DFT results

Formula; Symmetry; Functional; Result
ordered Mg0.4Cd0.6S0.8Se0.2; Imm2, no. 44; DFT-HSE06; "unit cell volume 500.2 Å³; number of atoms in the cell 20; volume per atom 25.01 Å³"
Cs2CaMgAs2; P-4m2; DFT-PBEsol; "unit cell volume 196.0 Å³; number of atoms in the cell 6"
Ga2AlB3N6; P-6, no. 174; PBE+D3(BJ); "unit cell volume 142.3 Å³; number of atoms in the cell 12; volume per atom 11.86 Å³"
MgHf2O5; Cmcm; DFT-PBEsol; "unit cell volume 418.1 Å³; number of atoms in the cell 32"
CdO; P63mc, no. 186; MACE-MPA-0 (machine-learned potential); cell volume V (8 atoms) 136.6 Å³
SnGe5N8; Pm, no. 6; PET-OMAD-S (machine-learned potential); "conventional cell volume 181.8 Å³; number of formula units Z 1"
PdPt2Te3; Cmc21, no. 36; PET-MAD-S 1.6 (machine-learned potential); cell volume V (Z = 4) 532.2 Å³
BaMg2Se2S; Imm2, no. 44; rMS-RPBEl; "unit cell volume 313.0 Å³; number of formula units Z 2; volume per atom 26.08 Å³"
ordered W0.5Mo0.5Si2; P4/mmm, no. 123; MACE-MPA-0 (machine-learned potential); "cell volume V 81.17 Å³; number of atoms in the cell 6; volume per atom 13.53 Å³"
Sr2NbSnO6; P4/mmm, no. 123; WC; "volume of the unit cell 136.2 Å³; number of atoms in the cell 10; volume per atom 13.62 Å³"
YScSe3; Pnma, no. 62; DFT-r2SCAN; "conventional cell volume (Z = 4) 486.2 Å³; volume per atom 24.31 Å³"
BaAu5; P6/mmm, no. 191; DFT-r2SCAN; unit-cell volume (6 atoms) 133.5 Å³
Sr4Cu4SOSe2F4; I4mm, no. 107; DFT-r2SCAN; "unit cell volume (32 atoms) 538.3 Å³; volume per atom 16.82 Å³"
Co3Ga; I4/mmm, no. 139; SevenNet-0 (machine-learned potential); "cell volume 91.65 Å³; number of formula units Z 2"
Mg2ScTaO6; R3, no. 146; DFT-r2SCAN; cell volume (hexagonal axes, Z = 3) 330.6 Å³
NaRh4As12; Im-3, no. 204; r2SCAN+rVV10; "cell volume V 619.1 Å³; number of atoms in the cell 34"
Pd3AsSe; C2/m; PET-OMAD-S (machine-learned potential); "unit-cell volume 350.3 Å³; number of atoms in the cell 20; volume per atom 17.52 Å³"
C16H14Br2S2; P1, no. 1; r2SCAN+rVV10; "conventional cell volume 750.7 Å³; number of formula units Z 2; volume per atom 11.04 Å³"
Dy2Mo3O12; P-421m; r2SCANh; unit-cell volume (Z = 2) 567.5 Å³
La2Cu3Pd3Ni4; Cmmm, no. 65; MACE-MPA-0 (machine-learned potential); cell volume V (Z = 2) 390.9 Å³
Co2NiGa3; P4/mmm, no. 123; OFR2; unit-cell volume (6 atoms) 69.09 Å³
Ba2LaTaSe6; R-3, no. 148; GAM; "unit cell volume (hexagonal axes) 970.2 Å³; number of atoms in the cell 30"
ScTiNbB6; P6mm; DFT-r2SCAN; "cell volume V 82.71 Å³; number of formula units Z 1"
In2SnSe; I-42d, no. 122; DFT-PBEsol; volume of the conventional unit cell (Z = 4) 521.7 Å³